DFT results

crystal, symmetry, system, theory, remark, result
Dy2OS2, Pnma, "Mn_Dy, Wyck. 4c, x/a = 0.16, y/b = 0.25, z/c = 0.76", r2SCAN with HSE06 band edges, -, zero-phonon line energy E_ZPL for capture of an electron by the defect with charge 0 1.89 eV
caesium selenocyanate (CsSeCN), Pnma, H_i, r2SCAN+rVV10 with HSE06 band edges, -, "zero-phonon line energy E_ZPL for capture of an electron by the defect with charge 0 2.67 eV; relaxation energy E_rel (electron capture, initial charge 0) 0.72 eV; average phonon energy for electron capture in charge state 0 77 meV; classical barrier height E_b for radiationless electron capture at defect charge 0 1.31 eV; PL band maximum ħω_max for radiative capture of a CBM electron in charge state 0 1.95 eV; emission bandwidth at 300 K for electron capture by a center of charge 0 0.59 eV"
SnZn2Se4, I-4, V_Se, r2SCAN+rVV10 with HSE06 band edges, -, "zero-phonon line energy E_ZPL for capture of an electron by the defect with charge +1 1.42 eV; relaxation energy E_rel (electron capture, initial charge +1) 0.55 eV; average phonon energy for electron capture in charge state +1 18 meV; Huang–Rhys factor (lower bound) for electron capture in the +1 charge state 30.3; classical barrier height E_b for radiationless electron capture at defect charge +1 0.35 eV; PL band maximum ħω_max for radiative capture of a CBM electron in charge state +1 0.87 eV"
Sr2ZnN2, I4/mmm, C on N's site, r2SCAN with HSE06 band edges, further charges may be stable, "ZPL for capture of a valence-band hole (initial charge state -1) 1.11 eV; lattice reorganization energy λ (h⁺ capture, initial q = -1) 0.37 eV; average phonon energy for hole capture in charge state -1 49 meV; lower bound on the electron–phonon coupling strength (Huang–Rhys S) for hole capture at defect charge -1 7.6; classical barrier height E_b for nonradiative h⁺ capture at q = -1 0.37 eV; vertical emission energy for radiative hole capture by the -1 state 0.74 eV"